delafossite copper gallium oxide (R-3m, no. 166), temperature: 300 | DFT-PBEsol | rise in the lattice thermal conductivity in PBEsol at 300 K with one isotope of each element 1.7 %